First-principles data

## K2PdP2 in Cmcm
r2SCAN+rVV10 results
highest vibration at Γ, without the longitudinal shift: 503 cm⁻¹
frequency of the strongest Raman line: 249 cm⁻¹
scattering efficiency of the strongest Raman line above 50 cm⁻¹: 3071.4 10⁻⁹ per cm and steradian
scattering efficiency of all the Raman lines above 50 cm⁻¹, longitudinal ones aside: 8040.2 10⁻⁹ per cm and steradian
share of the strongest Raman line in the spectrum's area: 38 %

## MgZn(SeO3)2 in P2_1/c
r²SCAN results
highest vibration at Γ, without the longitudinal shift: 790 cm⁻¹
strongest Raman line between 700 and 1400 cm⁻¹: 752 cm⁻¹
scattering efficiency of the strongest Raman line between 700 and 1400 cm⁻¹: 616.7 10⁻⁹ per cm and steradian
scattering efficiency of all the Raman lines between 700 and 1400 cm⁻¹, longitudinal ones aside: 633.4 10⁻⁹ per cm and steradian
share of the strongest Raman line between 700 and 1400 cm⁻¹ in the spectrum's area: 57 %

## HgPO3Cl in P2_1
r2SCAN+rVV10 results
highest vibration at Γ, without the longitudinal shift: 1255 cm⁻¹
strongest Raman line between 120 and 400 cm⁻¹: 329 cm⁻¹
scattering efficiency of the strongest Raman line between 120 and 400 cm⁻¹: 166.9 10⁻⁹ per cm and steradian
scattering efficiency of all the Raman lines between 120 and 400 cm⁻¹, longitudinal ones aside: 556.6 10⁻⁹ per cm and steradian
share of the strongest Raman line between 120 and 400 cm⁻¹ in the spectrum's area: 21 %

## TiTaH4 in Pmmn
r²SCAN results
highest vibration at Γ, without the longitudinal shift: 1434 cm⁻¹
lowest optical vibration: 94 cm⁻¹
frequency of H in step with its own copies: 1266 cm⁻¹